Calculated properties

1. orthorhombic K₂Mg₃H₈ (potassium magnesium hydride) in Cmmm, no. 65: r2SCAN mass of H₂ liberated in step 1 per unit mass of starting material 1.27 %